First-principles data

molybdenum-tungsten-silicon-boron glass (31 at.% Mo, 19 at.% W, 10 at.% Si and 40 at.% B)
functional: r2SCAN meta-GGA
remark: a learned potential made the glass; this method failed its lab check
combined electronic and vibrational thermal conductivity at 100 K: 1.74 W/m·K
combined electronic and vibrational thermal conductivity at 150 K: 2.50 W/m·K
combined electronic and vibrational thermal conductivity at 200 K: 3.21 W/m·K
combined electronic and vibrational thermal conductivity at 250 K: 3.92 W/m·K
combined electronic and vibrational thermal conductivity at 400 K: 6.07 W/m·K
combined electronic and vibrational thermal conductivity at 500 K: 7.53 W/m·K

monoclinic diamminenickel(II) chloride (C2/m, no. 12)
functional: r²SCAN+U+rVV10
N–H nearest-neighbor distance: 1.02 angstrom
Ni–N nearest-neighbor distance: 2.04 angstrom
H–Cl nearest-neighbor distance: 2.46 angstrom

hexagonal scandium monotelluride (P63/mmc, no. 194)
functional: r2SCAN meta-GGA
rigidity modulus: 34 GPa
elastic modulus: 88 GPa

FeNbF6 (Fm-3m), spins ferromagnetic
functional: GGA-PBEsol
length of lattice vector a: 7.990 angstrom
ρ: 3.421 g/cc
average nearest-neighbor distance: 1.969 angstrom

rhombohedral Ag3Cu (R-3m, no. 166), (11-20) facet, 5.6-Å-thick slab
functional: GGA-PBEsol
E_surf: 1.25 J m⁻²

orthorhombic Ni2CoSe4 (Imma, no. 74)
functional: r2SCAN meta-GGA
partial DOS of Ni 3d states at EF per eV and Ni atom: 0.50
partial DOS of Co 3d states at EF per eV and Co atom: 0.41
partial DOS of Se 4p states at EF per eV and Se atom: 0.34

monoclinic Ba4AgAs (P2/m, no. 10)
functional: HSE06+D3(BJ)
frequency of the lowest Γ-point optical mode (negative values denote imaginary frequencies): 27.99 1/cm

cubic ScAl3(111)/B20 PdGa(100) junction, coincidence cell 2
functional: r²SCAN+rVV10
work per unit area to separate the interface into two free surfaces: 2.40 J m⁻²
minimum interfacial distance: 2.44 angstrom
CPD: -0.170 eV

hexagonal Cs4Na2BiP (P-6m2, no. 187)
functional: HSE06 hybrid DFT
computed min. direct gap: 0.72 eV
computed band gap with SOC: 0.27 eV
computed minimum vertical band gap in the presence of SOC: 0.27 eV

monoclinic NaCoGe2O6 (C2/m, no. 12)
functional: r2SCAN meta-GGA
mean atomic volume: 11.8 Å³/atom

cubic Rb4NaZn3F12 (Im-3m, no. 229)
functional: r2SCAN meta-GGA
Zn quadrupolar asymmetry parameter ηQ: 0.00
absolute value of eQV_zz/h at the zinc nucleus: 8.50 MHz
Zn NQR frequency ν_NQR (highest line): 2.55 MHz

tetragonal Au10CoNi (I4/mmm, no. 139)
functional: TASK
remark: not the ground state
magnetization M: 0.23 μB per atom

KAcSnS4 (P21/m)
functional: r²SCAN+rVV10 shifted to the HSE06 gap
static refractive index n(0): 2.18
high-frequency dielectric constant: 4.74
refractive index at a wavelength of 589 nm: 2.27
birefringence Δn at long wavelengths: 0.080
birefringence at 589 nm: 0.095
Abbe no.: 17

tetragonal SnSSe (I41md, no. 109)
functional: r2SCAN meta-GGA
frequency of the lowest Γ-point optical mode (negative values denote imaginary frequencies): 56.11 1/cm
κl,avg (300 K): 4.359 W/m·K
κph(300 K) perpendicular to the c axis: 4.386 W/m·K
lattice contribution to the c-axis thermal conductivity at 300 K: 4.305 W/m·K
Tr(κL)/3 at 300 K with zero isotopic mass variance: 4.416 W/m·K

monoclinic Sr2Pd2Ge (C2/c, no. 15)
functional: r2SCAN meta-GGA
ε″ (interband, 0.5 eV): 50
ε″ (interband, 0.75 eV): 25
ε″ (interband, 1 eV): 23
ε″ (interband, 1.25 eV): 22
ε″ (interband, 1.5 eV): 17
ε″ (interband, 2 eV): 14

tetragonal Rb2Sc2As2O (I4/mmm, no. 139)
functional: r²SCAN+rVV10 shifted to the HSE06 gap
static refractive index n(0): 2.93
high-frequency dielectric constant: 8.61
refractive index at a wavelength of 589 nm: 3.16
birefringence Δn at long wavelengths: 0.355
birefringence at 589 nm: 0.703
photon energy hν at the 1 per micron onset of direct absorption: 0.84 eV

triclinic In2W2Mo3O10 (P-1, no. 2)
functional: r2SCAN meta-GGA
enthalpy of formation: -1.75 eV atom⁻¹

monoclinic LaTaO4(100)/hexagonal Si3N4(10-10) junction
functional: r²SCAN+rVV10
work per unit area to separate the interface into two free surfaces: 2.35 J m⁻²
minimum interfacial distance: 1.69 angstrom
interfacial dipole energy: -2.93 eV

Ru2Si on Si(001), with segregated Sr
functional: r2SCAN meta-GGA
interface energy: -0.37 J m⁻²

orthorhombic YNbRh2Sb2 (Pmn21, no. 31), negative charge carriers (e⁻)
functional: HSE06 with spin–orbit coupling
thermoelectric power at 900 K and a carrier density of 1e+18 cm⁻³: -633 μV/K
thermoelectric power at 900 K and a carrier density of 1e+19 cm⁻³: -498 μV/K
thermoelectric power at 900 K and a carrier density of 1e+20 cm⁻³: -307 μV/K
thermoelectric power at 900 K and a carrier density of 1e+21 cm⁻³: -148 μV/K

triclinic SrCu2GaF8 (P-1, no. 2)
functional: r2SCAN meta-GGA
magnetization M: 0.08 μB per atom

CaZrO3 (R3c)
functional: r2SCAN meta-GGA
high-frequency dielectric constant: 4.14
ionic dielectric constant ε_ion: 17.8
real part of the refractive index: 2.03
optical anisotropy Δn: 0.040
reflectance in the transparent region below the gap: 0.116
electronic polarizability αe: 8.08 Å³ per formula unit
observed: CaZrO3 (orthorhombic perovskite, Pnma): refractive index 2.05 (at 589 nm, least principal value)

tetragonal SrZrO2S (P4mm, no. 99)
functional: r2SCAN meta-GGA
rigidity modulus: 42.3 GPa
elastic modulus: 110 GPa
Poisson's ratio ν: 0.31
ρ: 4.36 g/cc
bulk modulus: 87.9 GPa
A^U: 1.5

monoclinic Li4Nb4SO7 (Cm, no. 8), under biaxial strain of +2.25% in the (001) plane
functional: HSE06 hybrid DFT
computed direct band gap: 2.134 eV